{"formula": "Sr3Ta2TiO9", "sg": "P-3m1", "xc": "r2SCAN+D3(BJ)", "unit-cell volume (15 atoms) [Å³]": 189.8}
{"formula": "CuScS2", "sg": "I-42d", "xc": "GGA-PBE", "unit-cell volume (16 atoms) [Å³]": 339.9}
{"formula": "BaPd4Ge4", "sg": "I422", "xc": "r²SCAN", "unit-cell volume (18 atoms) [Å³]": 360.7}
{"formula": "Y4Ir2Pd intermetallic", "sg": "#166", "xc": "r2SCAN+D3(BJ)-ATM", "unit-cell volume (hexagonal axes) [Å³]": 474.0, "number of atoms in the cell": 21}